First-principles data

| Compound | Symmetry | Case | experimental value | Functional | Remark | Result |
|---|---|---|---|---|---|---|
| a-Si–La–O–N (37.3 at.% Si, 2.8 at.% La, 22.2 at.% O and 37.7 at.% N) | - | - | - | r²SCAN+rVV10 | a learned potential made the glass | vibrational entropy at 300 K 1.43 k_B per atom; zero-point energy 106 meV/atom |
| orthorhombic Hf<sub>4</sub>GaC<sub>2</sub> | Cmcm | - | - | r2SCAN | - | energy above hull 35 meV/atom; cohesive energy 7.05 eV/atom; states at Fermi level 0.41 per eV per atom; unenhanced Sommerfeld coefficient 6.79 mJ/(mol K²); density 12.19 g/cm³; formation energy with spin-orbit coupling -0.834 eV/atom |
| tetragonal TiFeCo<sub>2</sub> | P4/mmm | - | - | r2SCAN | - | energy above hull 13 meV/atom; cohesive energy 5.00 eV/atom; states at Fermi level 0.34 per eV per atom; unenhanced Sommerfeld coefficient 3.24 mJ/(mol K²); density 7.42 g/cm³ |
| Ag2HgSnTeS3 | Cm | - | - | r²SCAN+rVV10 | - | isochoric heat capacity (50 K) 89.6 J/(mol K); isochoric heat capacity (100 K) 137.6 J/(mol K); isochoric heat capacity (200 K) 176.8 J/(mol K); isochoric heat capacity (298 K) 188.0 J/(mol K); isochoric heat capacity (600 K) 196.8 J/(mol K); isochoric heat capacity (1000 K) 198.4 J/(mol K) |
| monoclinic Ta<sub>4</sub>Nb<sub>2</sub>C<sub>5</sub> | C2/m | - | - | r2SCAN | - | energy above hull 5 meV/atom; cohesive energy 8.23 eV/atom; states at Fermi level 0.33 per eV per atom; unenhanced Sommerfeld coefficient 8.5 mJ/(mol K²); density 12.15 g/cm³; formation energy with spin-orbit coupling -0.703 eV/atom |
| CePuI4 | Imma | - | - | r²SCAN+U | - | energy above hull 23 meV/atom; states at Fermi level 0.53 per eV per atom; unenhanced Sommerfeld coefficient 7.44 mJ/(mol K²); density 5.71 g/cm³; states at Fermi level with spin-orbit coupling 0.67 per eV per atom |
| YAl2 | Fd-3m | - | Sommerfeld coefficient 5.46 mJ/(mol K²), density 3.933 g/cm³ (X-ray density) | r2SCAN | - | energy above hull 0.0 meV/atom; cohesive energy 4.35 eV/atom; states at Fermi level 0.60 per eV per atom; unenhanced Sommerfeld coefficient 4.23 mJ/(mol K²); density 3.92 g/cm³ |
| triclinic KRu<sub>2</sub>(P<sub>2</sub>O<sub>7</sub>)<sub>2</sub> | P-1 | - | - | r2SCAN | - | energy above hull 0.0 meV/atom; cohesive energy 5.21 eV/atom; states at Fermi level 0.22 per eV per atom; unenhanced Sommerfeld coefficient 10.9 mJ/(mol K²); density 3.74 g/cm³ |
| tetragonal Mg<sub>4</sub>CuAg<sub>3</sub> | P4/mmm | - | - | r2SCAN | - | energy above hull 18 meV/atom; cohesive energy 2.59 eV/atom; states at Fermi level 0.30 per eV per atom; unenhanced Sommerfeld coefficient 5.68 mJ/(mol K²); density 5.80 g/cm³ |
| orthorhombic cobalt monoboride | Cmcm | double counting: fixed, bands: r2scan, kelvin: 600 | CoB (Pnma): band gap 0 eV (a metal, no gap), Sommerfeld coefficient 0.66 mJ/(mol K²) | r²SCAN+DMFT at 600 K with a fixed double counting, paramagnetic | - | paramagnet's gap by DMFT 0.0 eV; mass enhancement by DMFT 1.30; electronic heat capacity coefficient γ by DMFT, per formula unit 1.7 mJ/(mol K²); paramagnet's largest lasting local moment along one axis by DMFT 0.10 μB; largest instantaneous local moment along one axis by DMFT 1.39 μB |
| cubic Ti<sub>3</sub>W<sub>5</sub> | Im-3m | - | - | PBEsol+DMFT | - | electronic heat capacity coefficient γ 29.000 mJ/(mol K²) |
| tetragonal SrPuGe | P4/nmm | - | - | r2SCAN | - | energy above hull 28 meV/atom; cohesive energy 3.59 eV/atom; states at Fermi level 1.01 per eV per atom; unenhanced Sommerfeld coefficient 7.17 mJ/(mol K²); density 7.62 g/cm³; formation energy with spin-orbit coupling -0.601 eV/atom |
| tetragonal TiIr | P4/mmm | uniaxial [001] strain of -1.6% | - | PBEsol+DMFT | - | electronic heat capacity coefficient γ 5.736 mJ/(mol K²) |
| MnIrGe2 | Pmmn | - | - | r2SCAN | - | energy above hull 147 meV/atom; cohesive energy 4.70 eV/atom; states at Fermi level 0.38 per eV per atom; unenhanced Sommerfeld coefficient 3.56 mJ/(mol K²); density 11.04 g/cm³; formation energy with spin-orbit coupling -0.157 eV/atom |
| CuSn with Pb on 2 of 10 Sn sites | - | - | - | r2SCAN | - | volume change on forming from the elements -4.25 %; heat of formation -0.0086 eV/atom; energy above competing phases 0.0329 eV/atom |
| cubic FeCoNiAl | F-43m | - | - | r2SCAN | - | energy above hull 69 meV/atom; cohesive energy 4.79 eV/atom; states at Fermi level 0.46 per eV per atom; unenhanced Sommerfeld coefficient 4.36 mJ/(mol K²); density 7.12 g/cm³ |
| ZrMnRhIr | F-43m | - | - | r2SCAN | - | energy above hull 5 meV/atom; cohesive energy 6.14 eV/atom; states at Fermi level 0.26 per eV per atom; unenhanced Sommerfeld coefficient 2.44 mJ/(mol K²); density 11.43 g/cm³; formation energy with spin-orbit coupling -0.757 eV/atom |
| TiCu2Co2 | I4/mmm | - | - | PBEsol+DMFT | - | electronic heat capacity coefficient γ 119.60 mJ/(mol K²) |
| tetragonal ordered Zr<sub>0.2</sub>Ti<sub>0.8</sub>Mn | P4/mmm | - | - | r2SCAN | - | energy above hull 25 meV/atom; cohesive energy 4.16 eV/atom; states at Fermi level 0.90 per eV per atom; unenhanced Sommerfeld coefficient 4.24 mJ/(mol K²); density 6.11 g/cm³ |
| BaPdZrS3 | P21/m | - | - | r2SCAN | - | energy above hull 36 meV/atom; cohesive energy 5.20 eV/atom; states at Fermi level 0.04 per eV per atom; unenhanced Sommerfeld coefficient 0.54 mJ/(mol K²); density 5.33 g/cm³ |
| orthorhombic Sc<sub>5</sub>Ge<sub>4</sub> | Pnma | - | - | r²SCAN, harmonic, at constant volume | - | harmonic heat capacity at 298 K by r2SCAN 210.6 J/(mol K) |
| cubic Ta<sub>3</sub>RhGe<sub>2</sub>C | Fd-3m | - | - | r²SCAN, harmonic, at constant volume | - | harmonic heat capacity at 298 K by r2SCAN 154.0 J/(mol K) |
| cubic HfIn<sub>3</sub>N<sub>4</sub> | Pm-3m | - | - | PBEsol | - | mean linear thermal expansion coefficient at 300 K 13.20 10⁻⁶/K; mean Grüneisen parameter at 300 K 2.545; heat capacity at constant pressure at 300 K 179.60 J/(mol K); entropy at 298.15 K 211.12 J/(mol K) |
| orthorhombic YPt<sub>3</sub>O<sub>6</sub> | Cmmm | - | - | r2SCAN | - | energy above hull 107 meV/atom; cohesive energy 5.20 eV/atom; states at Fermi level 0.29 per eV per atom; unenhanced Sommerfeld coefficient 6.7 mJ/(mol K²); density 10.41 g/cm³; formation energy with spin-orbit coupling -1.390 eV/atom |
| monoclinic TiNb<sub>3</sub>V | P2<sub>1</sub>/m | - | - | r2SCAN | - | energy above hull 48 meV/atom; cohesive energy 5.70 eV/atom; states at Fermi level 1.10 per eV per atom; unenhanced Sommerfeld coefficient 12.90 mJ/(mol K²); density 7.33 g/cm³ |
| tetragonal vanadium(II) oxide (VO) | P4/nmm | - | - | PBEsol+DMFT | - | electronic heat capacity coefficient γ 5.758 mJ/(mol K²) |
| tetragonal Ca<sub>2</sub>Au<sub>3</sub>Ga<sub>4</sub>Ge | P-4m2 | - | - | r2SCAN | - | energy above hull 23 meV/atom; cohesive energy 3.51 eV/atom; states at Fermi level 0.36 per eV per atom; unenhanced Sommerfeld coefficient 8.5 mJ/(mol K²); density 8.43 g/cm³; formation energy with spin-orbit coupling -0.565 eV/atom |
| Cu8Zn2Al | Immm | - | - | r2SCAN | - | energy above hull 82 meV/atom; cohesive energy 3.47 eV/atom; states at Fermi level 0.32 per eV per atom; unenhanced Sommerfeld coefficient 8.2 mJ/(mol K²); density 7.93 g/cm³ |
| tetragonal Hf<sub>3</sub>CrNi<sub>12</sub> | P4/mmm | - | - | r2SCAN | - | energy above hull 41 meV/atom; cohesive energy 5.24 eV/atom; states at Fermi level 0.49 per eV per atom; unenhanced Sommerfeld coefficient 18.7 mJ/(mol K²); density 10.98 g/cm³; formation energy with spin-orbit coupling -0.340 eV/atom |
| orthorhombic YMg<sub>7</sub>Cu<sub>5</sub> | Imm2 | - | - | r2SCAN | - | energy above hull 51 meV/atom; cohesive energy 2.82 eV/atom; states at Fermi level 0.45 per eV per atom; unenhanced Sommerfeld coefficient 13.9 mJ/(mol K²); density 4.21 g/cm³ |
| LaZnSi | Pmmm | - | - | r2SCAN | - | energy above hull 22 meV/atom; cohesive energy 4.06 eV/atom; states at Fermi level 0.58 per eV per atom; unenhanced Sommerfeld coefficient 4.08 mJ/(mol K²); density 5.73 g/cm³ |
| orthorhombic Ta<sub>2</sub>IrB<sub>2</sub> | Immm | - | - | r2SCAN | - | energy above hull 58 meV/atom; cohesive energy 7.85 eV/atom; states at Fermi level 0.42 per eV per atom; unenhanced Sommerfeld coefficient 5.00 mJ/(mol K²); density 16.03 g/cm³; formation energy with spin-orbit coupling -0.769 eV/atom |